First-principles data

r2SCAN gives VAu6In in P4/mmm a convex hull distance ΔE$_{hull}$ of 64 meV/atom, a cohesive energy of 3.52 eV/atom, a total DOS at the Fermi energy of 0.45 per eV per atom, a bare electronic specific heat coefficient γ of 8.56 mJ/(mol K²), a ρ of 15.72 g/cm3 and a formation energy with SOC of -0.080 eV/atom.

r2SCAN gives Ni$_{12}$AlSb$_{3}$ (nickel aluminum antimonide) in No. 123 a convex hull distance ΔE$_{hull}$ of 24 meV/atom, a cohesive energy of 4.37 eV/atom, a total DOS at the Fermi energy of 0.54 per eV per atom, a bare electronic specific heat coefficient γ of 20.3 mJ/(mol K²), a ρ of 9.37 g/cm3 and a formation energy with SOC of -0.175 eV/atom.

r2SCAN gives the Sc-Ir-Al compound Sc$_{4}$Ir$_{3}$Al in No. 123 a convex hull distance ΔE$_{hull}$ of 60 meV/atom, a cohesive energy of 6.08 eV/atom, a total DOS at the Fermi energy of 0.33 per eV per atom, a bare electronic specific heat coefficient γ of 6.32 mJ/(mol K²), a ρ of 9.50 g/cm3 and a formation energy with SOC of -0.940 eV/atom.

r2SCAN predicts that Ca$_{2}$Cu$_{4}$SbAs$_{3}$ in No. 115 has a convex hull distance ΔE$_{hull}$ of 48 meV/atom, a cohesive energy of 3.62 eV/atom, a total DOS at the Fermi energy of 0.23 per eV per atom, a bare electronic specific heat coefficient γ of 5.5 mJ/(mol K²), a ρ of 6.09 g/cm3 and a formation energy with SOC of -0.529 eV/atom.

r2SCAN gives Zr3CoGa in C2/m a convex hull distance ΔE$_{hull}$ of 147 meV/atom, a cohesive energy of 5.23 eV/atom, a total DOS at the Fermi energy of 0.94 per eV per atom, a bare electronic specific heat coefficient γ of 11.05 mJ/(mol K²) and a ρ of 6.93 g/cm3.

r2SCAN gives the Ca-Cu-In-Ga compound Ca$_{2}$Cu$_{4}$InGa$_{3}$ in No. 115 a convex hull distance ΔE$_{hull}$ of 47 meV/atom, a cohesive energy of 3.38 eV/atom, a total DOS at the Fermi energy of 0.43 per eV per atom, a bare electronic specific heat coefficient γ of 10.1 mJ/(mol K²) and a ρ of 5.98 g/cm3.

r2SCAN gives the Ti-Mn-Co compound TiMn$_{3}$Co$_{4}$ in No. 229 a convex hull distance ΔE$_{hull}$ of 6 meV/atom, a cohesive energy of 4.44 eV/atom, a total DOS at the Fermi energy of 0.48 per eV per atom, a bare electronic specific heat coefficient γ of 9.04 mJ/(mol K²) and a ρ of 7.77 g/cm3.

r2SCAN gives KPt$_{6}$AgB$_{2}$ (potassium platinum silver boride) in No. 191 a convex hull distance ΔE$_{hull}$ of 16 meV/atom, a cohesive energy of 5.32 eV/atom, a total DOS at the Fermi energy of 0.32 per eV per atom, a bare electronic specific heat coefficient γ of 7.6 mJ/(mol K²), a ρ of 14.7 g/cm3 and a formation energy with SOC of -0.267 eV/atom.